Computed values

With r²SCAN, we obtain for the (121) gadolinium orthoaluminate perovskite surface (Pnma, #62) a VBM depth below vacuum of 6.63 eV.

With r2SCAN with HSE06 band edges, we obtain for a Sn-for-In substitution in ordered In0.5Al0.5N (Pmc21, #26) a (+/0) donor level above the valence band of 2.48 eV and a (+/0) donor level below the conduction band of 0.03 eV.

Calculations on BaAl(BO3)F2 (P-62c) with diffusion Monte Carlo on cohesion (with LDA's fixed nodes) yield a diffusion Monte Carlo cohesive energy of 6.16 eV/atom.

Calculations on SrAuSb (P-6m2, #187) with r2SCAN+rVV10 yield an unscreened Drude plasma frequency ħω_p of 2.20 eV, a minimum Drude plasma frequency over polarization directions of 1.66 eV, a position of the lowest plasmon resonance of 11.64 eV, a solar-weighted absorptance of an optically thick sample of 62 %, a daylight transmittance of a 10 nm film of 25 % and a spectral width of the indefinite-permittivity range of 0.00 eV.

With r2SCAN+rVV10, we obtain for BaMg3 (P63/mmc) a heat of formation of 0.03 eV/atom.

Calculations on LaIn2GaI6 (R3, #146) with r2SCAN+rVV10 yield a per-atom electron population of the occupied La(5d) states of 1.7, a per-atom electron population of the occupied La(4f) states of 0.2, a centre of gravity of the occupied La 4f states with respect to the top of the valence band of -1.50 eV, a per-atom electron population of the occupied In(5s) states of 2.0, a centre of gravity of the occupied In 5s states with respect to the top of the valence band of -2.78 eV and a per-atom electron population of the occupied In(5p) states of 0.9.

With r²SCAN, we obtain for Ba3Ag2In9 (Immm, #71) an elastic stiffness C44 of 32.3 GPa, an elastic stiffness C55 of 20.4 GPa and an elastic stiffness C66 of 37.2 GPa.

Calculations on ordered LiSn0.5Ge0.5Se2 (Cm, #8) with r2SCAN+rVV10 yield an EFG tensor eigenvalue V_zz for Ge of 2.47 ×10²¹ V/m², an EFG asymmetry parameter η at the Ge site of 0.67, a magnitude of the Ge quadrupole coupling constant of 11.7 MHz and a highest nuclear quadrupole resonance frequency of germanium of 1.88 MHz.